Calculated properties

An As_S center in GaS (P-6m2, hexagonal) (Wyckoff position 2i (2/3, 1/3, 0.15)) was studied in DD-RSH-CAM (remark: further charges may be stable), where its acceptor ionization energy (0/-) equals 0.82 eV and its transition level ε(0/-) measured down from the CBM equals 1.95 eV.